First-principles data

Within r2SCAN, from the optical spectrum, MgIn (Fd-3m) is found to have a free-carrier plasma frequency ωp of 8.69 eV.

Within LDA, Ni9GeSb2 (P4/mmm) (remark: doubtful: it includes the strain energy of another functional's geometry) is found to have a heat of formation of -0.23 eV per atom.

Within r2SCANh, CuAgB2S4 (I-4, tetragonal) (+1.2% isotropic strain within the (100) plane) is found to have a computed E_gap of 2.84 eV.

La2HCl3 (C2/m) was studied in r2SCAN+rVV10 shifted to the HSE06 gap, where its long-wavelength refractive index equals 3.09, its ion-clamped dielectric constant equals 9.53, its refractive index at 589 nm equals 2.18, its long-wavelength birefringence equals 0.697, its Δn at 589 nm equals 0.432 and its photon energy hν at the 1 per micron onset of direct absorption equals 0.70 eV.